Crystal & Symmetry & Case & Functional & Remark & Defect formation energy [eV] \\
\hline
MgZnNiMnTi4O12 & P1 & neutral Ti vacancy, Ti-rich & r²SCAN+U & - & 9.6 \\
intermetallic MnCo$_4$Ga$_3$ & Pmmm & neutral $\mathrm{Ga_{Mn}}$ center, relative to the pure elements, supercell of 32 atoms & PET-OMat-S (machine-learned potential) & - & -0.4 \\
NbTi$_5$O$_{12}$ (niobium titanium oxide) & C2/m & neutral $\mathrm{H_{i}}$ center, relative to the pure elements, supercell of 36 atoms & HSE06 & doubtful: it includes the strain energy of another functional's geometry & 0.9 \\
NaIn2BiI6 & R3 & neutral Na-on-In antisite (site 1 of 2), 30-atom cell, from the pure elements & HSE06 & - & -1.7 \\
Y$_3$InO$_6$ (yttrium indium oxide) & R-3 & neutral $\mathrm{Vac_{O}}$ center, O-rich conditions & r2SCAN & - & 5.6 \\
In$_4$N$_3$As & P3m1 & neutral $\mathrm{Vac_{In}}$ center (site 3 of 4), relative to the pure elements, supercell of 32 atoms & rev-vdW-DF2 & doubtful & -0.1 \\
Mo2SSe2Te & Pmn21 & neutral Mo vacancy (next to 3 S and 3 Se), 24-atom cell, from the pure elements & optB88-vdW & doubtful: it includes the strain energy of another functional's geometry & 5.0 \\
TiMo$_3$Te$_8$ (titanium molybdenum telluride) & P-6m2 & neutral $\mathrm{Vac_{Te}}$ center (site 1 of 4), relative to the pure elements, supercell of 36 atoms & r²SCAN+rVV10 & - & 2.5 \\